P (space group C2/m) / r²SCAN+rVV10 / unit cell volume (8 atoms) 142.0 Å³